DFT results

Within DFT-r2SCAN, Li2SiF6 (No. 162) is found to have a volume of the conventional unit cell (Z = 1) of 81.02 Å³.

Within PET-OMAD-S (machine-learned potential), Cu2GaBSe4 (I-4) is found to have a volume of the conventional unit cell of 303.0 Å³ and a number of atoms in the cell of 16.

Within DFT-PBEsol, Fe10GaSn5 (No. 71) is found to have a volume of the conventional unit cell (Z = 2) of 446.2 Å³.

Within PET-OMat-S (machine-learned potential), Tl2GeTe (No. 122) is found to have a volume of the conventional unit cell (16 atoms) of 590.9 Å³.

Within SCAN, Na2Be2AsP (C2/m) is found to have a volume of the conventional unit cell of 424.1 Å³, a number of formula units Z of 4 and a volume per atom of 17.67 Å³.

Within MS2, MgZr2Si (No. 123) is found to have a volume of the conventional unit cell of 76.16 Å³ and a number of formula units Z of 1.

Within DFT-PBEsol, karrooite (MgTi2O5) (Cmcm) is found to have a volume of the conventional unit cell (32 atoms) of 361.5 Å³.

CsCl-type HfRu was studied in DFT-r2SCAN, where its volume of the conventional unit cell equals 33.54 Å³ and its number of formula units Z equals 1.

Within DFT-r2SCAN, NaAsS2 (No. 15) is found to have a volume of the conventional unit cell of 361.8 Å³ and a number of atoms in the cell of 16.

cubic KAlO2 was studied in DFT-PBEsol, where its volume of the conventional unit cell equals 513.8 Å³ and its number of atoms in the cell equals 32.

Within DFT-PBE, NaLiCa2H2Si2O8 (No. 1) is found to have a volume of the conventional unit cell of 184.4 Å³ and a number of formula units Z of 1.

Within DFT-HSE06, La24V7BO48 (No. 6) is found to have a volume of the conventional unit cell of 1262 Å³ and a number of formula units Z of 1.

HfZrC2 (No. 123) was studied in DFT-PBE, where its volume of the conventional unit cell equals 51.23 Å³ and its number of formula units Z equals 1.

Be2F3I (No. 8) was studied in r2SCAN+D3(BJ), where its volume of the conventional unit cell (Z = 2) equals 228.6 Å³.

Li3Pd2Pt (No. 167) was studied in DFT-r2SCAN, where its volume of the conventional unit cell (hexagonal axes, Z = 6) equals 490.7 Å³ and its volume per atom equals 13.63 Å³.

Rb2Pd2NpTe4 (No. 12) was studied in r2SCAN+rVV10, where its volume of the conventional unit cell (18 atoms) equals 565.2 Å³.